DFT results

At the r2SCAN level, MgScB4 (space group P6/mmm) shows a calculated band gap of 0.00 eV.
According to r2SCAN+U shifted to the HSE06 gap, Ti8O15 (space group P1) has a refractive index at 589 nm at 34° to the c axis of 1.99, a refractive index for 589 nm light polarised at an angle of 48° to the b-axis of 2.19 and a refractive index at 589 nm in a direction 32° from the a axis of 2.24.
According to OFR2, SnMoHf (space group I4mm) has a formation energy per atom of -0.19 eV per atom.
According to PBEsol, Co4RhTi (space group F-43m) has a DOS near EF (about ±0.2 eV) of 1.266 states/eV per atom, a spin polarization P close to the Fermi level of -63.93 %, a Voigt–Reuss–Hill shear modulus of 97.71 GPa, a Hill-averaged Young's modulus of 256.4 GPa, a stiffness matrix element C11 of 344.9 GPa and a stiffness matrix element C12 of 168.6 GPa.